Simulation summary

compound & space group & method & lattice constant a [Å] & lattice constant c [Å] \\
\hline
Ti$_{2}$Ta$_{2}$Co & I4/mmm & PBEsol & 3.103 & 16.00 \\